DFT results

| Compound | Space group | Functional | Result |
|---|---|---|---|
| YAl₆Si₁₈O₂N₃₀ | P1 | r²SCAN | O 2p orbital occupancy per atom 5.1; occupied O 2p band center relative to the valence band maximum -5.69 eV; N 2p orbital occupancy per atom 4.6; occupied N 2p band center relative to the valence band maximum -3.60 eV |
| olivine-type calcium thiosilicate | - | r²SCAN | Si 3p orbital occupancy per atom 2.2; S 3p orbital occupancy per atom 5.1; occupied S 3p band center relative to the valence band maximum -1.61 eV |
| Cu₆Zn₃Ga | P2₁/m | r²SCAN | Ga 4p orbital occupancy per atom 2.9; centroid of the occupied Ga 4p PDOS (EF = 0) -4.24 eV |
| CaPd₅Au₇ | Imm2 | r²SCAN | Pd 4d orbital occupancy per atom 9.4; centroid of the occupied Pd 4d PDOS (EF = 0) -2.41 eV; Au 5d orbital occupancy per atom 9.8; centroid of the occupied Au 5d PDOS (EF = 0) -3.98 eV |
| Sr3Cu2Ge3 | Cmcm | r²SCAN | Cu 3d orbital occupancy per atom 9.8; centroid of the occupied Cu 3d PDOS (EF = 0) -2.92 eV; Ge 4s orbital occupancy per atom 1.6; centroid of the occupied Ge 4s PDOS (EF = 0) -8.12 eV; Ge 4p orbital occupancy per atom 3.7; centroid of the occupied Ge 4p PDOS (EF = 0) -1.87 eV |
| Sr₂OsO₅ | Pnma | r²SCAN | Os 5d orbital occupancy per atom 5.1; occupied Os 5d band center relative to the valence band maximum -5.45 eV; O 2p orbital occupancy per atom 5.0; occupied O 2p band center relative to the valence band maximum -3.64 eV |
| Zn3InGaO6 | Cm | r²SCAN | Ga 4s orbital occupancy per atom 0.5; occupied Ga 4s band center relative to the valence band maximum -6.50 eV; Ga 4p orbital occupancy per atom 0.8; occupied Ga 4p band center relative to the valence band maximum -4.52 eV; O 2p orbital occupancy per atom 5.2; occupied O 2p band center relative to the valence band maximum -2.94 eV |
| Zr₃PtAl₃Si₂ | P6̄2m | r²SCAN | Si 3p orbital occupancy per atom 3.0; centroid of the occupied Si 3p PDOS (EF = 0) -3.66 eV |
| Sr₂Mn(OH)₆ | P2₁/c | r2SCAN+U | Mn 3d orbital occupancy per atom 5.2; occupied Mn 3d band center relative to the valence band maximum -2.57 eV; O 2p orbital occupancy per atom 5.2; occupied O 2p band center relative to the valence band maximum -4.13 eV; H 1s orbital occupancy per atom 0.3; occupied H 1s band center relative to the valence band maximum -6.93 eV |
| LiNpCu₂P₂ | P3̄m1 | r²SCAN | Np 6d orbital occupancy per atom 2.5; Np 5f orbital occupancy per atom 4.2; centroid of the occupied Np 5f PDOS (EF = 0) -1.11 eV; Cu 3d orbital occupancy per atom 9.7; centroid of the occupied Cu 3d PDOS (EF = 0) -3.86 eV; P 3p orbital occupancy per atom 4.1 |
| Y₆CoRh | Pmn2₁ | r²SCAN | Y 4d orbital occupancy per atom 2.0; centroid of the occupied Y 4d PDOS (EF = 0) -1.40 eV; Co 3d orbital occupancy per atom 7.9; centroid of the occupied Co 3d PDOS (EF = 0) -1.63 eV; Rh 4d orbital occupancy per atom 8.4; centroid of the occupied Rh 4d PDOS (EF = 0) -2.70 eV |
| Sb₃AsS₆ | P2₁/m | r2SCAN+rVV10 | S 3p orbital occupancy per atom 4.5; occupied S 3p band center relative to the valence band maximum -3.15 eV |
| C₁₉H₁₅N₃O₃ | P1̄ | r2SCAN+rVV10 | N 2p orbital occupancy per atom 3.2; occupied N 2p band center relative to the valence band maximum -4.84 eV |
| Pt2TiAl | C2/m | r²SCAN | Pt 5d orbital occupancy per atom 9.0; centroid of the occupied Pt 5d PDOS (EF = 0) -4.21 eV; Ti 3d orbital occupancy per atom 2.8; centroid of the occupied Ti 3d PDOS (EF = 0) -2.34 eV; Al 3p orbital occupancy per atom 2.4; centroid of the occupied Al 3p PDOS (EF = 0) -4.55 eV |
| MgRhGe₂ | Cmcm | r²SCAN | Rh 4d orbital occupancy per atom 8.5; centroid of the occupied Rh 4d PDOS (EF = 0) -3.19 eV; Ge 4s orbital occupancy per atom 1.5; centroid of the occupied Ge 4s PDOS (EF = 0) -8.93 eV; Ge 4p orbital occupancy per atom 3.0; centroid of the occupied Ge 4p PDOS (EF = 0) -3.84 eV |
| Na₃Tl₃FeO₈ | C2/m | r²SCAN | Tl 6s orbital occupancy per atom 0.8; occupied Tl 6s band center relative to the valence band maximum -5.70 eV; Tl 6p orbital occupancy per atom 0.7; occupied Tl 6p band center relative to the valence band maximum -3.46 eV; Fe 3d orbital occupancy per atom 5.7; occupied Fe 3d band center relative to the valence band maximum -4.32 eV |